Computed values

crystal & space group & system & functional & remark & substitution energy E$_{sub}$ [eV] \\
\hline
D019 Ti$_{3}$Sn & P6$_{3}$/mmc & Bi dopant on a Sn site, sublattice concentration 1/6 & rev-vdW-DF2 & doubtful: it includes the strain energy of another functional's geometry & 0.78 \\
barium magnesium silver germanide BaMg$_{2}$AgGe & I4mm & Si dopant on a Ge site, sublattice concentration 1/5 & hybrid DFT (HSE06) & doubtful: it includes the strain energy of another functional's geometry & 0.43 \\
Bi4STe5 & P1 & Ge substituting for Bi (site 4 of 4), 1 in 12 & r2SCAN+D3(BJ) & doubtful & 0.85 \\
intermetallic LaRu$_{2}$Ga$_{2}$ & I4/mmm & Pt dopant on a Ru site, sublattice concentration 1/10 & hybrid DFT (HSE06) & - & -1.75 \\
ZrRh3Zn2 & P-3m1 & V substituting for Zr, 1 in 6 & DFT (PBEsol) & - & 1.22 \\
ordered Mg$_{0.5}$Zn$_{0.5}$Sc$_{2}$Ag & R$\bar{3}$m & Pb dopant on a Mg site, sublattice concentration 1/4 & BLYP & doubtful: it includes the strain energy of another functional's geometry & -0.62 \\
B5N2P2As & I-4m2 & Al substituting for B (next to 2 N), 1 in 25 & r2SCAN+D3(BJ) & - & -0.27 \\
zircon (ZrSiO$_{4}$) & - & Ag dopant on a Si site, sublattice concentration 1/6 & TM & doubtful: it includes the strain energy of another functional's geometry & 12.05 \\